Within LDA, calcite-type sodium nitrate is found to have a unit-cell volume (hexagonal axes) of 341.1 Å³, a number of atoms in the cell of 30 and a volume per atom of 11.37 Å³.